{"formula": "tetragonal Ti₄MoRu₃", "sg": "P4/mmm", "xc": "r²SCAN", "E_f [eV/atom]": -0.65}
{"formula": "rhombohedral Li₂MgPt₂Si₂", "sg": "R3̄m", "xc": "r²SCAN", "reflectivity for light of wavelength 450 nm [%]": 52, "reflectivity for light of wavelength 550 nm [%]": 58, "reflectivity for light of wavelength 633 nm [%]": 65, "reflectivity for light of wavelength 650 nm [%]": 66}
{"formula": "orthorhombic Ba₂PdPtIn₄", "sg": "Amm2", "xc": "r²SCAN", "ħω_p (intraband, unscreened) [eV]": 3.74, "minimum principal-axis bare plasma energy ħω_p,min [eV]": 3.54, "energy of the lowest-lying plasmon [eV]": 10.67, "Q_LSP (−ε′/ε″) at 633 nm": 0.21, "opaque-surface solar absorptance α_sol [%]": 42, "daylight transmittance of a 10 nm film [%]": 32}
{"formula": "hexagonal In₇Ag", "sg": "P6̄m2", "xc": "HSE03", "mean atomic volume [Å³/atom]": 25.7}
{"formula": "orthorhombic CuAu₂Al₂", "sg": "Pmmn", "xc": "r²SCAN", "free-carrier plasma frequency [eV]": 7.20, "root-mean-square Fermi velocity [×10⁵ m/s]": 10.4, "ρλ [×10⁻¹⁶ Ω m²]": 10.2, "lowest Drude plasma frequency [eV]": 6.20, "maximum Drude plasma frequency [eV]": 7.72, "ρ0λ along the best axis [×10⁻¹⁶ Ω m²]": 9.00}
{"formula": "BaPtBi", "sg": "Imma", "xc": "r²SCAN+rVV10", "mean net atomic charge of Ba from Bader analysis [e]": 1.31, "mean net atomic charge of Pt from Bader analysis [e]": -0.86, "mean net atomic charge of Bi from Bader analysis [e]": -0.45}
{"formula": "monoclinic TlVF₄", "sg": "P2₁/m", "xc": "r²SCAN+U", "nearest-neighbour V–F distance [Å]": 1.89, "nearest-neighbour Tl–F distance [Å]": 2.69}
{"formula": "tetragonal Sr₂InO₃Br", "sg": "P4/nmm", "xc": "r²SCAN+rVV10", "hull distance [meV/atom]": 25, "E_coh [eV/atom]": 4.90, "volumetric mass density [g/cm3]": 5.49}
{"formula": "anatase TiO2", "sg": "I41/amd", "case": "Nb on Ti's site next to a vacancy of Ti", "xc": "HSE06", "remark": "the host may rearrange around Nb_Ti–v_Ti(+2); the host may rearrange around v_Ti(0)", "Eb (> 0 is attractive) for Fermi level at the host's own trapped hole's level [eV]": 0.71}
{"formula": "monoclinic gallium antimonate", "sg": "C2/m", "xc": "HSE06", "theoretical bandgap energy [eV]": 3.22}
{"formula": "Zn₀.₅Cu₀.₅WO₄", "sg": "P2/c", "case": "random solid solution", "xc": "r²SCAN", "remark": "The cell didn't keep the structure that is given, since it was strained by 5%, so its values are those of a distorted form", "mean Zn–O bond distance in the given structure [Å]": 2.13, "mean Cu–O bond distance in the given structure [Å]": 2.09}
{"formula": "tetragonal CuAuAl₂Te₄", "sg": "I4̄", "case": "holes", "xc": "HSE06 + spin-orbit coupling", "maximum PF/τ at 300 K [×10¹⁰ W/(m K² s)]": 5.9, "maximum PF/τ at 600 K [×10¹⁰ W/(m K² s)]": 19, "maximum PF/τ at 900 K [×10¹⁰ W/(m K² s)]": 38}
{"formula": "monoclinic manganese(II) arsenate", "sg": "P2₁/c", "xc": "r²SCAN+U", "theoretical bandgap energy [eV]": 2.15}
{"formula": "rhombohedral Cd₄ZnTe₅", "sg": "R3m", "xc": "r²SCAN+rVV10", "hull distance [meV/atom]": 14, "E_coh [eV/atom]": 2.46, "volumetric mass density [g/cm3]": 5.75, "E_form (SOC) [eV/atom]": -0.499}
{"formula": "monoclinic Pd₈SiBi₂", "sg": "C2/m", "xc": "r²SCAN", "ħω_p (intraband, unscreened) [eV]": 4.33, "minimum principal-axis bare plasma energy ħω_p,min [eV]": 3.27, "energy of the lowest-lying plasmon [eV]": 12.27, "Q_LSP (−ε′/ε″) at 633 nm": 0.31, "opaque-surface solar absorptance α_sol [%]": 38, "daylight transmittance of a 10 nm film [%]": 29}
{"formula": "trigonal Ge₃MoO₆", "sg": "P3̄1c", "xc": "r²SCAN+U", "volumetric mass density [g/cm3]": 4.40, "decomposition energy ΔEd (compound minus competing phases) [meV/atom]": 72}